First-principles data

compound  space group  theory  electron mass in the lightest direction [m_e]  electron mass in the heaviest direction [m_e]  electron density of states mass [m_e]  effective density of conduction states at 300 K [per cm³]  hole mass [m_e]  hole mass in the lightest direction [m_e]
InSb2Se  C2/m  HSE06 + spin-orbit coupling  0.14  0.74  0.34  4.9e+18  0.32  0.13
Ag2Te2O7  Imma  HSE06 + spin-orbit coupling  0.39  0.81  0.53  9.8e+18  5.6  3.7